Calculated properties

Li2ZnAl (F-43m) | DFT (PBEsol) | logarithmic mean energy of the phonons that couple: 23.2 meV | product of λ and the phonons' mean square energy: 266 meV²
wurtzite ZnO, -1.6% (0001) biaxial strain | PET-MAD-S 1.6 (machine-learned potential) | energy relative to the unstrained cell: 4.290 meV/atom | mean in-plane stress, positive in tension: -3.668 GPa
HgUO4 (R-3m), temperature: 600, doping: 20 | a relaxation time of 10 fs in r2SCAN with spin-orbit coupling | peak power factor with electrons at 600 K for 10 fs: 21.4 μW/(cm K²) | peak power factor with holes at 600 K for 10 fs: 51.0 μW/(cm K²)
KNaB2S4 (P-1) | r2SCAN+rVV10 | energy above competing phases: 67 meV/atom
TaP (P-6m2) | rev-vdW-DF2 | resistivity times mean free path, ρλ (along c): 40.64 10⁻¹⁶ Ω m²
YMg (Pm-3m), lattice fixed to that of YZn | DFT (PBEsol) | electron-phonon coupling constant λ: 0.416 | electrons' mean free path at 300 K: 3.482 nm
TiS (P4/nmm) | DFT (PBEsol) | density: 4.493 g/cm³ | mean distance to the nearest neighbour: 2.438 Å | lattice constant a: 3.332 Å | lattice constant c: 5.321 Å | mean distance from the Ti site to its 6 nearest neighbours: 2.512 Å; vs measured: TiS (hexagonal, P63/mmc): density 4.46 g/cm³ (theoretical density)
V2WO8 (C2) | r2SCANh | computed least direct gap: 2.49 eV | density: 5.03 g/cm³
BrF (Cmc2_1) | hybrid DFT (HSE06) | computed band gap: 2.75 eV
Li2OsP2 (P4/mbm) | DFT (r2SCAN) | highest vibration at Γ, without the longitudinal shift: 505 cm⁻¹ | lowest optical vibration: 100 cm⁻¹ | root-mean-square frequency of the vibrations: 314 cm⁻¹
cubic GaAs | DFT (PBEsol) | computed smallest direct gap: 0.410 eV; vs measured: band gap 1.42 eV (298 K, direct)
A15 V3Ni, without spin polarization | DFT (r2SCAN) | formation energy: -0.17 eV per atom